NaLuS2 (space group C2/m) by PBEsol -> theoretical E_g 2.08 eV